With DFT (r2SCAN), we obtain for Li4ZnN2 in R-3m, no. 166 an average electron effective mass of 0.62 m₀.

With DFT (r2SCAN), we obtain for Ac6MoO12 in R-3, no. 148 an average electron effective mass of 8.90 m₀.

Calculations on Tb3CoGaS7 in P6_3, no. 173 with DFT (r2SCAN) yield an average electron effective mass of 7.50 m₀.

With r2SCAN+rVV10, we obtain for C13H13O5PW in P-1, no. 2 an average electron effective mass of 5.40 m₀.

Calculations on CaLaLiS3 in C2/m, no. 12 with DFT (r2SCAN) yield an average electron effective mass of 0.48 m₀.

Calculations on Tl3NbBr2F6 in P-3m1 with DFT (r2SCAN) yield an average electron effective mass of 33.00 m₀.

Calculations on Rb3NdTb2S6 in C2/m, no. 12 with r2SCAN+rVV10 yield an average electron effective mass of 0.55 m₀.

With hybrid DFT (HSE06), we obtain for Ga2Se2S in Cm, no. 8 (cell parameters taken from Sb2Se2S) (remark: doubtful: a control may not isolate what it is meant to, or may not be quite as described) an average electron effective mass of 0.13 m₀.

Calculations on NaGaTe2 in I4/mcm, no. 140 with r2SCAN+rVV10 yield an average electron effective mass of 0.23 m₀.

Calculations on Cd2MnS3 in P6_3mc, no. 186 with DFT (r2SCAN) (remark: not the ground state) yield an average electron effective mass of 0.16 m₀.

With DFT (r2SCAN), we obtain for PbNbNO2 in P4/mmm (remark: doubtful: the gap is so narrow that the bands may be inverted) an average electron effective mass of 0.49 m₀.

Calculations on Pb2CdS2Se in Cm with DFT (r2SCAN) yield an average electron effective mass of 0.26 m₀.

With hybrid DFT (HSE06), we obtain for Al4BNP4 in R3m, no. 160 (remark: doubtful) an average electron effective mass of 0.27 m₀.

With DFT (LDA), we obtain for SnGe3Se3Te in Pm, no. 6 ((001) biaxial strain, ε = -1.2%) (remark: doubtful) an average electron effective mass of 0.40 m₀.

With r2SCAN+U, we obtain for Bi6CoO8(SO4)2 in C2, no. 5 an average electron effective mass of 0.69 m₀.

Calculations on Bi2Sb2STe5 in R3m, no. 160 with DFT (LDA) yield an average electron effective mass of 0.19 m₀.